* triclinic Cu$_{3}$(TeO$_{3}$)Cl$_{3}$ (P$\bar{1}$, No. 2): r2SCAN energy above the convex hull 0.0 meV atom⁻¹, cohesive energy 3.48 eV/atom, theoretical density 4.45 g cm⁻³, formation energy with SOC -0.835 eV/atom
* Na3AlF7 (P-1): r2SCAN energy above the convex hull 57 meV atom⁻¹, cohesive energy 4.22 eV/atom, theoretical density 2.94 g cm⁻³
* MgVO(AsO4) (P212121): r2SCAN energy above the convex hull 167 meV atom⁻¹, cohesive energy 5.07 eV/atom, theoretical density 3.77 g cm⁻³
* Li2BiS3 (P-1): r2SCAN energy above the convex hull 46 meV atom⁻¹, cohesive energy 3.28 eV/atom, theoretical density 4.05 g cm⁻³, formation energy with SOC -0.849 eV/atom
* MgTe (R-3m): r2SCAN+rVV10 energy above the convex hull 93 meV atom⁻¹, cohesive energy 3.10 eV/atom, theoretical density 3.45 g cm⁻³, formation energy with SOC -0.927 eV/atom; vs measured: MgTe (phase not stated): cohesive energy = 571 kJ/mol (heats of formation); MgTe (wurtzite (B4), P63mc): formation enthalpy = -208 kJ/mol, or -1.08 eV/atom (298 K); MgTe (wurtzite, P63mc): density = 3.86 g/cm³ (calculated (X-ray) density)
* SrHgGeSe4 (Ama2): r2SCAN+rVV10 energy above the convex hull 0.0 meV atom⁻¹, cohesive energy 3.42 eV/atom, theoretical density 5.78 g cm⁻³, formation energy with SOC -0.915 eV/atom; vs measured: density = 5.814 g/cm³ (orthorhombic, 153 K, calculated from the unit cell)
* monoclinic KBaCuH$_{4}$ (P2$_{1}$/m, No. 11): r2SCAN energy above the convex hull 0.0 meV atom⁻¹, cohesive energy 2.70 eV/atom, theoretical density 3.15 g cm⁻³
* RbUMoO6 (Imma): r2SCAN+U energy above the convex hull 105 meV atom⁻¹, theoretical density 5.59 g cm⁻³
* Na6VBr6Cl2 (Fm-3m): r2SCAN+U+rVV10 energy above the convex hull 18 meV atom⁻¹, theoretical density 3.22 g cm⁻³
* triclinic ytterbium selenite fluoride (P$\bar{1}$, No. 2): r2SCAN energy above the convex hull 0.0 meV atom⁻¹, cohesive energy 4.69 eV/atom, theoretical density 5.67 g cm⁻³, formation energy with SOC -2.387 eV/atom
* triclinic C$_{6}$H$_{11}$BrN$_{2}$O (P$\bar{1}$, No. 2): r2SCAN+rVV10 energy above the convex hull 113 meV atom⁻¹, cohesive energy 4.40 eV/atom, theoretical density 1.73 g cm⁻³
* Fr2AgSbI6 (Fm-3m): r2SCAN+rVV10 energy above the convex hull 11 meV atom⁻¹, theoretical density 5.62 g cm⁻³, formation energy with SOC -0.921 eV/atom
* monoclinic SrAl$_{2}$TiO$_{6}$ (C2/c, No. 15): r2SCAN energy above the convex hull 105 meV atom⁻¹, cohesive energy 6.35 eV/atom, theoretical density 3.59 g cm⁻³
* monoclinic MnGa$_{2}$Br$_{4}$Cl$_{4}$ (C2/m, No. 12): r2SCAN+U+rVV10 energy above the convex hull 7 meV atom⁻¹, theoretical density 3.44 g cm⁻³
* monoclinic C$_{10}$H$_{14}$N$_{4}$S$_{2}$ (P2$_{1}$/c, No. 14): r2SCAN+rVV10 energy above the convex hull 176 meV atom⁻¹, cohesive energy 4.57 eV/atom, theoretical density 1.46 g cm⁻³
* tetragonal K$_{2}$TcBr$_{5}$Cl (I4mm, No. 107): r2SCAN+rVV10 energy above the convex hull 8 meV atom⁻¹, cohesive energy 3.25 eV/atom, theoretical density 3.82 g cm⁻³
* Rb2AuAs (Cmcm): r2SCAN+rVV10 energy above the convex hull 0.0 meV atom⁻¹, cohesive energy 2.72 eV/atom, theoretical density 5.78 g cm⁻³, formation energy with SOC -0.580 eV/atom
* rhombohedral Rb$_{2}$LiNp$_{3}$O$_{12}$ (R$\bar{3}$m, No. 166): r2SCAN energy above the convex hull 53 meV atom⁻¹, cohesive energy 5.37 eV/atom, theoretical density 5.84 g cm⁻³, formation energy with SOC -2.634 eV/atom
* monoclinic C$_{11}$H$_{14}$BrKN$_{4}$O$_{2}$Pt (C2/m, No. 12): r2SCAN+rVV10 energy above the convex hull 220 meV atom⁻¹, cohesive energy 4.68 eV/atom, theoretical density 2.53 g cm⁻³, formation energy with SOC -0.238 eV/atom
* monoclinic MgH$_{2}$Cl$_{2}$ (C2/m, No. 12): r2SCAN+rVV10 energy above the convex hull 8 meV atom⁻¹, cohesive energy 3.15 eV/atom, theoretical density 1.72 g cm⁻³
* BaPb5Br12 (C2/m): r2SCAN+rVV10 energy above the convex hull 60 meV atom⁻¹, cohesive energy 3.22 eV/atom, theoretical density 5.47 g cm⁻³, formation energy with SOC -1.166 eV/atom